Simulation summary

compound	space group	theory	remark	magnetic moment [μB/formula unit]
tungsten iron phosphide WFeP	P-62m, No. 189	GGA-PBE	-	0.37
Ba3Ca13 intermetallic	P-6m2, No. 187	r²SCAN	-	0.03
TiMnCo6	P4/mmm	LDA+SOC	doubtful; another spin order may be lower	2.47
Hf7TiO16	P-1	r²SCAN	-	0.00
BeCdGe2As4	I-4	r²SCAN	-	0.00
silver magnesium aluminum telluride AgMg2AlTe4	I-4, No. 82	HSE	-	0.00
columbite NiNb2O6	-	PBE0	-	2.00
molybdenum sulfide Mo3S4	P-1, No. 2	r²SCAN	-	0.00
ScMn2Si2	I4/mmm	SCAN+rVV10	other calculations of this phase find no net moment	4.28
MgNi14In4SbN4	P21/m, No. 11	revTPSS	-	0.00
cesium iron titanium oxide CsFeTiO4	P321, No. 150	r2SCAN+U	-	0.00
NpRh3Sn2 intermetallic	P6/mmm, No. 191	GGA-PBE	-	4.02
tin tungsten oxide SnWO4	P213, No. 198	PBE0	-	0.00
orthorhombic PdSi	-	GGA-PBEsol	-	0.00
ErAl2	Fd-3m	r²SCAN	other calculations of this phase find no net moment	3.15
tetragonal Fe2B	I4/mcm	r²SCAN	-	4.64
A15 Nb3Au	-	r2SCAN0	-	1.54
lithium bismuth sulfide LiBiS2	Pnma, No. 62	r²SCAN	-	0.00
Li3NpO4	Fmmm	HSE	another spin order may be lower	2.0
yttrium manganese iron silicide YMnFeSi2	I-4m2, No. 119	PBEsol+SOC	other calculations of this phase find no net moment	2.74
terbium zirconium antimonide TbZrSb	I4/mmm, No. 139	r2SCAN+rVV10	4f moments left out	0.00
tantalum niobium chromium nitride TaNbCrN3	Imm2, No. 44	MS2	another spin order may be lower	2.60
lead mercury tungsten oxide Pb2HgWO6	P-1, No. 2	r²SCAN	-	0.00
scandium beryllium silicide Sc4Be5Si3	Pmm2, No. 25	GGA-PBE	-	0.00
h-ZrRuAs	-	r2SCAN+rVV10	-	0.00
MnSiF6	R-3, No. 148	r²SCAN	-	0.00
iron arsenide Fe3As	P63/mmc, No. 194	GGA-PBEsol	-	5.93
spinel CdCr2O4	Fd-3m	DFT-LDA	in its own antiferromagnetic order	0.00
FeCo4NiPd2 intermetallic	Cm, No. 8	r²SCAN	another spin order may be lower	11.75
K2PdSi5S12	C2/m, No. 12	r²SCAN	-	0.00
L12 PdCu3	Pm-3m, No. 221	r²SCAN	-	0.00
Fe4STe3	Amm2, No. 38	PBE+D3(BJ)	another spin order may be lower	7.26